{"formula": "PbSrCu₂Lu₂S₆", "sg": "Amm2, #38", "case": "+0.75% axial strain in the [100] direction", "xc": "HSE06", "remark": "doubtful", "electron effective mass [m_0]": 0.60}
{"formula": "CoSrKH₆", "sg": "F-43m, #216", "case": "K self-interstitial, reservoirs: phases into which the host would decompose", "xc": "r2SCAN with HSE06 band edges", "formation energy (EF = Eg/2) [eV]": 0.07}
{"formula": "Y2NiAlO6", "sg": "P21/c", "case": "(010) surface, ending in O over O and Y", "xc": "r2SCAN+U", "half the trace of the surface stress tensor (tensile positive) [N/m]": 0.2}
{"formula": "GaAu₄Mg₃", "sg": "P4/mmm, #123", "xc": "r2SCAN", "D(EF) with spin-orbit interaction [per eV per atom]": 0.25}
{"formula": "PdLi₂O₂", "sg": "Immm, #71", "xc": "HSE06+D3", "net magnetic moment μ [μB per atom]": 0.00}
{"formula": "Li3V4B10F2", "sg": "R-3m", "xc": "PBEsol", "calculated band gap [eV]": 0.00}
{"formula": "Sn₂SrBa₂O₇", "sg": "I4/mmm, #139", "case": "at p = 5 GPa", "xc": "MS2", "remark": "doubtful", "mh* (harmonic average over directions) [m_0]": 3.015}
{"formula": "Zr₄N₅", "sg": "C2/m, #12", "xc": "r2SCAN", "Zr 4d partial density of states at the Fermi level per eV per Zr atom": 0.39, "N 2p partial density of states at the Fermi level per eV per N atom": 0.074}
{"formula": "La₂C₂P₄ClF", "sg": "Pm, #6", "xc": "PET-MAD-S 1.6 (machine-learned potential)", "remark": "doubtful: it relaxed to a cell whose proportions differ from the given one's by over 8%", "volume per atom [Å^3/atom]": 22.2}
{"formula": "LaZrFe2Ge2C", "sg": "Cm", "xc": "r2SCAN", "magnitude of e²qQ/h at the Zr site [MHz]": 18.9, "highest ν_NQR(Zr) [MHz]": 5.25, "electric field gradient Vzz at C [×10²¹ V/m²]": -1.15, "EFG asymmetry (C)": 0.75}
{"formula": "Pd₅Ba₇", "sg": "C2/m, #12", "xc": "isotropic Eliashberg theory in PBEsol", "superconducting Tc within the isotropic approximation to Eliashberg theory [K]": 0.0}
{"formula": "(010)-oriented Cu₄LaBa₂O₈ surface", "sg": "Cmmm, #65", "xc": "r2SCAN", "surface energy γ [J m-2]": 0.93}